## Cs3Fe2F9 (space group #194)
PBE+U results
remark: other calculations of this phase find no net moment
magnetic moment per formula unit: 10.00 μB

## Zr5Sn3H (space group #193)
r2SCAN results
net magnetic moment: 0.82 μB per formula unit

## Ni4Zn2AlGe (space group #123)
r2SCAN results
magnetic moment: 0.00 μB/formula unit

## MgCdCoAs2O8 (space group P1)
HSE06 results
remark: another spin order may be lower
total magnetic moment per formula unit: 3.00 μB

## Be2PbSiP4 (space group #82)
r2SCAN+rVV10 results
magnetic moment per formula unit: 0.00 μB

## Ba3FeW2O12 (space group C2/c)
r2SCAN results
magnetic moment: 0.00 μB/formula unit

## BeMnTe2 (space group #122)
HSE06 results
total spin moment per formula unit: 0.00 μB

## Rb3As2Br9 (space group #164)
r2SCAN+rVV10 results
net moment per formula unit: 0.00 μB

## Li4Pt(C6H4O2N)(C6H4O3N)3·4H2O (space group #1)
r2SCAN+D4 results
magnetic moment: 0.00 μB per formula unit

## Sr3CoPtO6 (space group #9)
PBE+U results
remark: another spin order may be lower
total magnetic moment: 3.00 μB/formula unit

## MgNb2O4 (space group P-3m1)
r2SCAN+rVV10 results
total magnetization per formula unit: 0.00 μ_B

## LiBi3SiO7 (space group #173)
HSE06 results
net moment per formula unit: 0.00 μB

## USc2Ti2Pt5 (space group #63)
r2SCAN results
remark: the magnetic order is undecided
magnetic moment: 0.00 μB per formula unit

## Mn2FeSn (space group #123)
LDA results
remark: other calculations of this phase find no net moment
total magnetic moment: 5.85 μB per formula unit

## LiZnAuS2 (space group #49)
r2SCAN+rVV10 results
total magnetization: 0.00 μB per formula unit

## La2SiO4Se (space group Pbcm)
HSE06 results
magnetic moment: 0.00 μB per formula unit

## Sc8CN3 (space group #166)
r2SCAN+rVV10 results
total magnetic moment per formula unit: 0.00 μB

## Ti3MoCo4 (space group R-3m)
r2SCAN results
remark: another spin order may be lower
magnetic moment per formula unit: 5.6 μB

## ScNi3 (space group #92)
r2SCAN results
total magnetic moment: 0.6 μB/formula unit

## Ba2SrIn2 (space group #127)
r2SCAN results
magnetic moment: 0.19 μB/formula unit

## LaAg2IrO6 (space group #14)
r2SCAN results
magnetic moment: 0.00 μB per formula unit

## La2Ni14Si3 (space group R32)
r2SCAN results
magnetic moment: 0.00 μB/formula unit

## Sr2La2Mg2TaSbO12 (space group #4)
HSE06 results
magnetic moment: 0.00 μB per formula unit

## K3PaPu2Se6 (space group #12)
r2SCAN+rVV10 results
total magnetic moment: 12.0 μB/formula unit

## Ba3NiO4 (space group R-3c)
HSEsol results
magnetic moment: 2.0 μB/formula unit

## LaPtAu2 (space group #15)
r2SCAN results
net magnetic moment: 0.00 μB per formula unit

## Bi2InNbO7 (space group #53)
HSE06 results
total magnetization per formula unit: 0.00 μ_B

## GdRu5Si3B (space group #129)
r2SCAN results
total magnetic moment: 6.05 μB/formula unit

## SrTiO3 (space group #74)
PBE results
magnetic moment: 0.00 μB/formula unit

## Ho4OsCd3 (space group #229)
r2SCAN results
remark: 4f moments left out
net moment per formula unit: 0.00 μB

## rock salt CoO
RPBE results
remark: not the ground state
net magnetic moment: 2.96 μB/formula unit

## Mn5Ni5Ga2 (space group #38)
r2SCAN results
remark: the magnetic order is undecided
magnetic moment: 4.31 μB per formula unit